Computed values

We ran r2SCAN on Y$_{3}$ScGe$_{2}$C (Immm) and found that its abs(C$_{Q}$) for Ge is 22.1 MHz, its max. NQR freq. (Ge) is 3.45 MHz, its zz component of the C electric-field-gradient tensor in its principal axis system is 1.16 ×10²¹ V/m² and its η of the EFG at C is 0.08.
We ran r²SCAN+rVV10 on KTl$_{2}$SbBr$_{6}$ (R3) and found that its abs(C$_{Q}$) for Sb is 2.24 MHz and its max. NQR freq. (Sb) is 0.671 MHz.
When BaNiSc2S4 (Cmcm) is calculated with r2SCAN, the abs(C$_{Q}$) for Ni is 11.1 MHz, the max. NQR freq. (Ni) is 5.56 MHz, the zz component of the Sc electric-field-gradient tensor in its principal axis system is -1.44 ×10²¹ V/m², the η of the EFG at Sc is 0.99, the abs(C$_{Q}$) for Sc is 7.67 MHz and the max. NQR freq. (Sc) is 1.47 MHz.
We ran r2SCAN on TiNi6In (P-6m2) and found that its abs(C$_{Q}$) for In is 6.43 MHz and its max. NQR freq. (In) is 0.991 MHz.
When Ba$_{7}$ZnBi$_{2}$O$_{2}$ (I4/mmm) is calculated with r²SCAN+rVV10, the abs(C$_{Q}$) for Bi is 116 MHz, the max. NQR freq. (Bi) is 19.3 MHz, the zz component of the O electric-field-gradient tensor in its principal axis system is 2.14 ×10²¹ V/m², the η of the EFG at O is 0.00, the abs(C$_{Q}$) for O is 1.32 MHz and the max. NQR freq. (O) is 0.397 MHz.
When Mg$_{2}$Ni$_{3}$Rh (P6$_{3}$/mmc) is calculated with r2SCAN, the abs(C$_{Q}$) for Ni is 3.14 MHz, the max. NQR freq. (Ni) is 1.58 MHz, the zz component of the Rh electric-field-gradient tensor in its principal axis system is -1.81 ×10²¹ V/m² and the η of the EFG at Rh is 0.00.
We ran r²SCAN+rVV10 on Ca(NH$_{3}$)$_{2}$(BH$_{4}$)$_{2}$ (Pbcn) and found that its abs(C$_{Q}$) for B is 0.129 MHz, its max. NQR freq. (B) is 0.072 MHz, its zz component of the N electric-field-gradient tensor in its principal axis system is -7.04 ×10²¹ V/m², its η of the EFG at N is 0.05, its abs(C$_{Q}$) for N is 3.48 MHz and its max. NQR freq. (N) is 2.65 MHz.
We ran r2SCAN on Zr2NbSi2 (P4/mbm) and found that its abs(C$_{Q}$) for Nb is 22.4 MHz, its max. NQR freq. (Nb) is 3.73 MHz, its zz component of the Si electric-field-gradient tensor in its principal axis system is 1.88 ×10²¹ V/m² and its η of the EFG at Si is 0.59.